Computed values

Compound; Symmetry; Theory; Volume of the unit cell [Å³]; Number of atoms in the cell; Volume per atom [Å³]
YGa; I4₁/amd, no. 141; DFT (PBE); 385.4; 16; 24.09